MACE-MPA-0 (machine-learned potential) run on monoclinic Sn5GeC4 (Cm, no. 8) finished: lowest zone-center optical phonon frequency (negative if imaginary) = 53.81 cm^-1
r²SCAN run on orthorhombic Al4ZrTiO10 (Amm2, no. 38) finished: lowest zone-center optical phonon frequency (negative if imaginary) = 84.04 cm^-1
r²SCAN run on orthorhombic TaNb5 (Cmmm, no. 65) finished: lowest zone-center optical phonon frequency (negative if imaginary) = 117.2 cm^-1
PBEsol run on ZnTaVO6 (P1), +3% biaxial strain in the (001) plane finished: lowest zone-center optical phonon frequency (negative if imaginary) = 64.97 cm^-1, mean electronic dielectric constant ε∞ = 3.900, direction-averaged n(0) = 1.975
r²SCAN run on trigonal InAlP2 (P3m1, no. 156) finished: lowest zone-center optical phonon frequency (negative if imaginary) = 81.04 cm^-1, average lattice thermal conductivity at 300 K = 44.39 W/m-K, κL (⊥ c, 300 K) = 50.58 W/m-K, c-axis phonon thermal conductivity κph at T = 300 K = 32.01 W/m-K, Tr(κL)/3 at 300 K with zero isotopic mass variance = 44.57 W/m-K
HSE06 run on trigonal Ag2CuAl9 (P-3m1, no. 164) finished: lowest zone-center optical phonon frequency (negative if imaginary) = 38.69 cm^-1
PET-MAD-S 1.6 (machine-learned potential) run on SrTiF6 (Fm-3m) finished: lowest zone-center optical phonon frequency (negative if imaginary) = -28.68 cm^-1
LDA run on Pb3SnS4 (R-3m), at 2 GPa finished: lowest zone-center optical phonon frequency (negative if imaginary) = 45.94 cm^-1